Simulation summary

With HSE06, we obtain for monoclinic PtCr2O8 in C2/m a calculated layer band gap of 2.26 eV.
Calculations on triclinic In2SiS3 in P-1 with HSE06 yield a calculated layer band gap of 2.88 eV.
Calculations on monoclinic FeTaSe3 in P21/m with HSE06 yield a calculated layer band gap of 0.26 eV.
Calculations on monoclinic PtSnS4 in P2/m with r²SCAN+rVV10 yield a calculated layer band gap of 1.45 eV, a calculated layer least direct gap of 1.98 eV and a calculated layer band gap with spin-orbit coupling of 1.49 eV.
Calculations on monoclinic IrSbSe4 in C2/m with HSE06 yield a calculated layer band gap of 1.32 eV.
With HSE06, we obtain for SiP in R3m a calculated layer band gap of 2.11 eV.
With HSE06, we obtain for orthorhombic C in Immm a calculated layer band gap of 1.53 eV.
Calculations on rhombohedral Li2TcBr6 in R-3 with HSE06 yield a calculated layer band gap of 2.93 eV.
Calculations on triclinic CaSn2F6 in P-1 with HSE06 yield a calculated layer band gap of 4.96 eV.
Calculations on monoclinic InSnBr4Cl in C2/m with HSE06 yield a calculated layer band gap of 3.44 eV.
Calculations on trigonal InSiS3 in P-31m with HSE06 yield a calculated layer band gap of 2.87 eV.
With HSE06, we obtain for CaZnPI in R-3m a calculated layer band gap of 1.96 eV.
With HSE06, we obtain for C5H12BaCl2O11P2 in C2/m a calculated layer band gap of 6.00 eV.
With HSE06, we obtain for monoclinic KRe2O4F7 in P2/c a calculated layer band gap of 5.09 eV.
Calculations on rhombohedral CrS2 in R3m with r²SCAN+rVV10 yield a calculated layer band gap of 0.80 eV and a calculated layer least direct gap of 0.86 eV.
Calculations on monoclinic PtI2 in P21/c with HSE06 yield a calculated layer band gap of 2.55 eV.
With HSE06, we obtain for MgCo2Mn4O12 in C2 a calculated layer band gap of 3.57 eV.
With HSE06, we obtain for monoclinic CuSO3 in C2/m a calculated layer band gap of 2.84 eV.